Computed values

[HSE06 hybrid DFT] Pt3Fe4 (R3): atomic volume = 14.3 Å^3/atom
[PET-MAD-S 1.6 (machine-learned potential)] Ga3AlN3Sb (Cm): lowest zone-centre optic mode frequency (negative when imaginary) = 109.6 cm^-1
[DFT (PBEsol)] Cr₂Pd₉Zn (P4/mmm), Mo_Cr center, 1 out of 8 (remark: not the ground state): substitutional energy = -0.54 eV
[r2SCAN shifted to the HSE06 gap] SrNb₂V₂O₁₁ (R3̄m): refractive index in the long-wavelength limit = 2.09, ε∞ = 4.38, refractive index at 589 nm = 2.17, double refraction at long wavelengths = 0.010, double refraction for 589 nm light = 0.001, constringence = 18
[DFT-LDA] ScRhFeCd (F4̄3m): lowest zone-centre optic mode frequency (negative when imaginary) = 145.8 cm^-1
[r2SCAN meta-GGA] V₆GaAs (Pm3̄): average Bader volume of V = 11.8 Å³, average Bader volume of Ga = 16.7 Å³, average Bader volume of As = 18.6 Å³
[r2SCAN+rVV10] γ′-Cu₃Al(100)/cubic CdTe(110) stack: minimum atom–atom distance between film and substrate = 2.56 Å, interfacial dipole shift = 0.610 eV
[r2SCAN meta-GGA] TiPtCuZn (F4̄3m): Ti 3d orbital occupancy per atom = 3.0, mean energy of the filled titanium 3d states measured from the Fermi level = -2.32 eV, Pt 5d orbital occupancy per atom = 9.0, mean energy of the filled platinum 5d states measured from the Fermi level = -4.02 eV, Cu 3d orbital occupancy per atom = 9.7, mean energy of the filled copper 3d states measured from the Fermi level = -3.26 eV
[r2SCAN+D4] MoBr₂Cl₂ (P2/c): bulk modulus B0 = 13 GPa
[r2SCAN meta-GGA] Ru2ZrGe (Fm-3m): single-axis rms displacement u_rms (Ru, 298 K) = 0.057 Å, single-axis rms displacement u_rms (Zr, 298 K) = 0.055 Å, single-axis rms displacement u_rms (Ge, 298 K) = 0.067 Å
[r2SCAN meta-GGA] Ti2ON (P4/mmm): maximum ρλ over the transport axes = 6.80 ×10⁻¹⁶ Ω m²
[r2SCAN+rVV10 with HSE06 band edges] Cu₂MgSnTe₄ (I4̄2m), Mg_Cu center, defect formation energy minimized over growth conditions: ΔHf (EF = E_VBM + Eg/2) = 0.48 eV
[HSE06 hybrid DFT] BaSc₄Si₅O₁₇ (P2₁/m): calculated VBM–CBM gap = 6.44 eV
[r2SCAN with HSE06 band edges] zircon-type ScPO₄, Oᵢ center, defect formation energy minimized over growth conditions (remark: further charges may be stable): ΔHf (EF = E_VBM + Eg/2) = 4.05 eV
[r2SCAN meta-GGA] Zr₄SnS₈ (R3̄m): principal EFG component Vzz at the Sn site = -2.40 ×10²¹ V/m², Sn quadrupolar asymmetry parameter ηQ = 0.00
[r2SCAN meta-GGA] TiRuIrAl (F-43m): mean longitudinal optical phonon energy = 41 meV
[r2SCAN+rVV10] CsTaVS5 (P-1): me* (DOS) = 3.8 m_0, CB effective density of states at 300 K = 1.9e+20 cm^-3, spacing of the two lowest conduction bands in the spin channel of the CBM = 0.00 eV, hole eff. mass = 13 m_0, hole density-of-states effective mass = 9.7 m_0, effective valence band density of states (300 K) = 7.6e+20 cm^-3
[r2SCAN meta-GGA] (001)-oriented ThP₇ surface (P2₁2₁2₁), a half layer of P termination above 2 P: half the trace of the surface stress tensor (tensile positive) = 1.1 N/m
[DFT-LDA] MgYInSiO6 (R3): static εr = 29.8
[r2SCAN meta-GGA] hilgardite-type Pb₂B₅O₉I: formation energy from the elements = -2.25 eV/atom
[HSE06 hybrid DFT] Ca2Cd3Sn6 (Cmcm): calculated VBM–CBM gap = 0.00 eV
[r2SCAN meta-GGA] irarsite (IrAsS) (P2₁3): conduction-band Fröhlich electron–phonon coupling constant = 0.208, electron polaron binding energy = 7.0 meV, conduction-band polaron mass = 0.65 m_0, valence-band Fröhlich constant = 0.203, h⁺ polaron binding energy = 6.9 meV, hole effective mass including the polaron correction = 0.60 m_0
[r2SCAN+rVV10 with HSE06 band edges] hexagonal SrP(101̄0) on tetragonal CuGaS₂(101): valence band offset of SrP with respect to CuGaS₂ = 0.783 eV, conduction band offset of SrP with respect to CuGaS₂ = -0.264 eV
[r2SCAN+rVV10] cubic NiAl(111)/orthorhombic TaVO₅(010) stack (remark: this method failed a lab check: work of separation): work of separation per unit area = 1.62 J m⁻²
[r2SCAN meta-GGA] Fe2Ni6Au (C2/m): abs(m_spin) on Fe (SOC) = 3.16 Bohr magnetons, total spin moment (SOC included) = 10.29 μB per formula unit
[r2SCAN meta-GGA] TiNbVIr (F4̄3m): Bader partial charge averaged over Ti sites = 1.26 e, Bader partial charge averaged over Nb sites = 0.23 e, Bader partial charge averaged over V sites = 0.85 e, Bader partial charge averaged over Ir sites = -2.35 e
[HSE06 hybrid DFT] HgZnTe2 (P-4m2): calculated VBM–CBM gap = 0.90 eV
[r2SCAN + SOC] LaMgGa (P6̄2m) (remark: The undoped crystal's own electrons and holes change the coefficient by 10 μV/K or more up to 10²⁰ per cm³ at 300 K, up to 10²¹ at 600 K and up to 10²¹ at 900 K, and the second set's often at heavier doping and lower temperature too. Those values, of which some even have their sign reversed, hang on the overlap, and on giving electrons and holes the same relaxation time. r2SCAN can close a real gap. HSE06 gives these bands no gap): thermoelectric power of the undoped crystal at 300 K with density-of-states scattering = 18 μV K⁻¹, thermoelectric power of the undoped crystal at 600 K with density-of-states scattering = 16 μV K⁻¹, thermoelectric power of the undoped crystal at 900 K with density-of-states scattering = 12 μV K⁻¹
[HISS] Sr₂FeCuO₄ (C2/m), m/n superlattice, m = 2, n = 2 (remark: not the ground state): maximum local spin moment = 2.676 Bohr magnetons
[DFT (PBEsol)] SrCaSn (F4̄3m) (remark: doubtful): hole conductivity effective mass (directional harmonic mean) = 0.463 m_0
[r2SCAN+rVV10] C₉H₈Br₂O (P2₁/c): me* (DOS) = 5.6 m_0, CB effective density of states at 300 K = 3.3e+20 cm^-3, energy separation to the next conduction band = 0.00 eV, hole eff. mass = 4.0 m_0, hole density-of-states effective mass = 7.2 m_0, effective valence band density of states (300 K) = 4.8e+20 cm^-3
[r2SCAN+U] Bi₂NiAlO₆ (R3): energy above the convex hull = 89 meV per atom, theoretical density = 8.47 g/cm³, formation energy E_f calculated with spin–orbit coupling (SOC) = -1.628 eV/atom